Calculated properties

Mo2TeSeS2 in P3m1 was studied in r2SCAN+rVV10, where its ε_2^inter(3 eV) equals 14 and its ε_2^inter(5 eV) equals 14. Ba2Pd2Cu15 in R-3m was studied in r2SCAN meta-GGA, where its ε_2^inter(0.5 eV) equals 114, its ε_2^inter(0.75 eV) equals 53, its ε_2^inter(1 eV) equals 33, its ε_2^inter(1.25 eV) equals 24, its ε_2^inter(1.5 eV) equals 22 and its ε_2^inter(2 eV) equals 13. Within r2SCAN meta-GGA, Mg2Ag6In in P42/mnm is found to have an ε_2^inter(3 eV) of 6.3 and an ε_2^inter(5 eV) of 3.0. PdSc6S4 in Cmcm was studied in r2SCAN meta-GGA, where its ε_2^inter(3 eV) equals 5.4 and its ε_2^inter(5 eV) equals 5.2. Within r2SCAN meta-GGA, Ba2BiZnO5 in Cmc21 is found to have an ε_2^inter(3 eV) of 1.4 and an ε_2^inter(5 eV) of 3.6. Ca3Au2Bi in P-3m1 was studied in r2SCAN meta-GGA, where its ε_2^inter(3 eV) equals 8.3 and its ε_2^inter(5 eV) equals 4.2. TaNbMo in Fmm2 was studied in r2SCAN meta-GGA, where its ε_2^inter(0.5 eV) equals 69, its ε_2^inter(0.75 eV) equals 40, its ε_2^inter(1 eV) equals 29, its ε_2^inter(1.25 eV) equals 24, its ε_2^inter(1.5 eV) equals 22 and its ε_2^inter(2 eV) equals 23. Pt12In3Sn in P4/mmm was studied in r2SCAN meta-GGA, where its ε_2^inter(0.5 eV) equals 22, its ε_2^inter(0.75 eV) equals 28, its ε_2^inter(1 eV) equals 31, its ε_2^inter(1.25 eV) equals 27, its ε_2^inter(1.5 eV) equals 37 and its ε_2^inter(2 eV) equals 42.